First-principles data

DFT (r2SCAN) run on BiCa (110) surface (space group P4/mmm), 13.1-Å-thick slab finished: density of states N(E) averaged over approximately E_F ± 0.2 eV = 0.443 states/eV per atom